Compound & Symmetry & Functional & Valence-band spin splitting [meV] & k-linear spin-splitting coefficient of the valence band [eV Å] & Conduction band spin-splitting energy [meV] & Spin-splitting strength α in the conduction band [eV Å] \\
\hline
SiSb₂ & Pbam & r²SCAN + spin-orbit coupling & 0.00 & 0.00 & 0.00 & 0.00 \\
YTl₂CsF₆ & R3̄ & r²SCAN + spin-orbit coupling & 0.00 & 0.00 & 0.00 & 0.00 \\
Y₂BaS₄ & Cmcm & r²SCAN + spin-orbit coupling & 0.00 & 0.00 & 0.00 & 0.00 \\
AlCoY₂O₆ & P2₁/c & r²SCAN + spin-orbit coupling & 0.00 & 0.00 & 0.00 & 0.00 \\
Ba₂SiTe₂S₂ & P2₁/m & r²SCAN + spin-orbit coupling & 0.00 & 0.00 & 0.00 & 0.00 \\
AgCuSe & Cmcm & r²SCAN + spin-orbit coupling & 0.00 & 0.00 & 0.00 & 0.00 \\
CsRb(IO3)2 & Pm & r²SCAN + spin-orbit coupling & 16 & 0.27 & 120 & 0.98 \\
RbAuN₁₂ & C2/c & r²SCAN + spin-orbit coupling & 0.00 & 0.00 & 0.00 & 0.00 \\
TlH₂Cl₃ & C2/c & r²SCAN + spin-orbit coupling & 0.00 & 0.00 & 0.00 & 0.00 \\
Zr₂La₂O₅Te₂ & I4/mmm & r²SCAN + spin-orbit coupling & 0.00 & 0.00 & 0.00 & 0.00 \\
K2NiS2 & Immm & r²SCAN + spin-orbit coupling & 0.00 & 0.00 & 0.00 & 0.00 \\
In₃YLa₂Te₆ & C2/m & r²SCAN + spin-orbit coupling & 0.00 & 0.00 & 0.00 & 0.00 \\